Computed values

Within r2SCAN+rVV10, yttrium aluminum antimonide (Y2AlSb) [Amm2, orthorhombic] is found to have a N(EF) of 0.52 per eV per atom.

the Pt-Sn compound PtSn4 [Ccce, orthorhombic] was studied in DFT-r2SCAN, where its N(EF) equals 0.29 per eV per atom.

Within DFT-r2SCAN, the Ru-Rh-Al compound RuRh2Al3 [P4/mmm, tetragonal] is found to have a N(EF) of 0.26 per eV per atom.

TaCrP [Pnma] was studied in DFT-r2SCAN, where its N(EF) equals 0.38 per eV per atom.

Within DFT-r2SCAN, HfAl4C4 [P-3m1] is found to have a N(EF) of 0.12 per eV per atom.

Within DFT-r2SCAN, strontium nickel platinum germanide (Sr2NiPt3Ge4) [P-4m2, tetragonal] is found to have a N(EF) of 0.47 per eV per atom.

the Ca-Ni-Cu compound Ca2NiCu [R3m, rhombohedral] was studied in r2SCAN+rVV10, where its N(EF) equals 0.68 per eV per atom.

Within DFT-r2SCAN, the Rh-Ir-Zn compound RhIrZn6 [Pmm2, orthorhombic] is found to have a N(EF) of 0.35 per eV per atom.

yttrium silver antimonide (YAgSb2) [P4/nmm, tetragonal] was studied in DFT-r2SCAN, where its N(EF) equals 0.27 per eV per atom.

Sc4GeTeSe2 [P2/m] was studied in DFT-r2SCAN, where its N(EF) equals 0.40 per eV per atom.

Within DFT-r2SCAN, ZrNi8Au3 [R3m] is found to have a N(EF) of 0.71 per eV per atom.

Within DFT-r2SCAN, Cu2GaAl [Pmmn] is found to have a N(EF) of 0.16 per eV per atom.

Within DFT-r2SCAN, the Sr-Y-Mg compound SrY4Mg5 [P4/mmm, tetragonal] is found to have a N(EF) of 0.86 per eV per atom.

Within DFT-r2SCAN, zirconium iridium silicide (ZrIr2Si2) [I4/mmm, tetragonal] is found to have a N(EF) of 0.31 per eV per atom.

the Cr-Rh-Ir compound Cr3Rh2Ir3 [Immm, orthorhombic] was studied in DFT-r2SCAN, where its N(EF) equals 0.71 per eV per atom.

Within DFT-r2SCAN, chromium arsenide [P6_3/mmc, hexagonal] is found to have a N(EF) of 0.32 per eV per atom.

lanthanum nickel silver phosphide (LaNiAgP2) [P4/nmm, tetragonal] was studied in DFT-r2SCAN, where its N(EF) equals 0.27 per eV per atom.

Within DFT-r2SCAN, the Zn-Al compound Zn7Al5 [C2/m, monoclinic] is found to have a N(EF) of 0.31 per eV per atom.

the Ba-Sr-Au compound BaSr2Au2 [P2_1/m, monoclinic] was studied in DFT-r2SCAN, where its N(EF) equals 0.64 per eV per atom.

the Ti-Nb-Co compound Ti2Nb2Co [I4/mmm, tetragonal] was studied in DFT-r2SCAN, where its N(EF) equals 0.88 per eV per atom.

Within DFT-r2SCAN, lithium silver chloride (LiAg3Cl6) [Cmmm, orthorhombic] is found to have a N(EF) of 0.25 per eV per atom.

Within DFT-r2SCAN, the Rh-Ir-Pt compound RhIr2Pt [P4mm, tetragonal] is found to have a N(EF) of 0.98 per eV per atom.

Within DFT-r2SCAN, the Mg-Pd-Ga compound Mg3Pd2Ga [P4/mmm, tetragonal] is found to have a N(EF) of 0.30 per eV per atom.

Within DFT-r2SCAN, the Mg-Hf compound MgHf2 [I4/mmm, tetragonal] is found to have a N(EF) of 0.43 per eV per atom.

the Sc-Ir-Ag compound Sc8IrAg2 [C2/m, monoclinic] was studied in DFT-r2SCAN, where its N(EF) equals 0.44 per eV per atom.

Within DFT-r2SCAN, Mn3Ru4Al [Pmmm] is found to have a N(EF) of 0.57 per eV per atom.

Ga2Pt2NiMnTi2 [P-4m2, tetragonal] was studied in DFT-r2SCAN, where its N(EF) equals 0.61 per eV per atom.

rhodium platinum boride (Rh3PtB2) [Pm, monoclinic] was studied in DFT-r2SCAN, where its N(EF) equals 0.61 per eV per atom.

Within DFT-r2SCAN, LaFeSi [P4/nmm] is found to have a N(EF) of 0.74 per eV per atom.

Within DFT-r2SCAN, Mg5Au4Al4 [I4/m] is found to have a N(EF) of 0.30 per eV per atom.

Within DFT-r2SCAN, Ni7Ga3 [C2/m] is found to have a N(EF) of 0.49 per eV per atom.

Within DFT-r2SCAN, Sc8Te [P-62m] is found to have a N(EF) of 0.97 per eV per atom.